DFT results

PbCu<sub>2</sub>O<sub>4</sub> (space group P4/mnc, #128)
functional: r2SCAN+U
total magnetic moment: 0.00 μB per formula unit

Cu<sub>6</sub>Co<sub>2</sub>Al<sub>5</sub>Se<sub>12</sub> (space group P-4m2, #115)
functional: PBEsol
remark: the magnetic order is undecided
total spin moment per formula unit: 1.61 μB

UGe<sub>2</sub> (space group Cmmm, #65)
functional: HSE06
remark: other calculations of this phase find no net moment
magnetic moment: 1.92 μB/formula unit

Li<sub>2</sub>SrZn (space group R3m, #160)
functional: rev-vdW-DF2
net magnetic moment: 0.00 μB/formula unit

Cs<sub>3</sub>Cu<sub>8</sub>Se<sub>6</sub> (space group C2/m, #12)
functional: r²SCAN
net magnetic moment: 0.00 μB per formula unit

Nb3Ir (space group Pm-3n)
functional: rev-vdW-DF2
total spin moment: 0.00 μB per formula unit

NiNbF<sub>6</sub> (space group R-3, #148)
functional: PBE
magnetic moment: 1.00 μB/formula unit

La<sub>2</sub>BiS (space group P6<sub>3</sub>/mmc, #194)
functional: r²SCAN
total magnetic moment per formula unit: 0.00 Bohr magnetons

InS (space group I4/mmm, #139)
functional: r2SCAN+rVV10
net magnetic moment: 0.00 μB per formula unit

(PBr<sub>3</sub>)(POCl<sub>3</sub>) (space group P-1, #2)
functional: r2SCAN+D4
magnetic moment: 0.00 μB/formula unit

Pr<sub>2</sub>Cd<sub>3</sub>Sb<sub>4</sub> (space group P3m1, #156)
functional: r2SCAN+rVV10
remark: 4f moments left out
magnetic moment: 0.00 μB per formula unit

Bi<sub>4</sub>Se<sub>5</sub> (space group P-3m1, #164)
functional: r2SCAN+rVV10
net magnetic moment: 0.00 μB per formula unit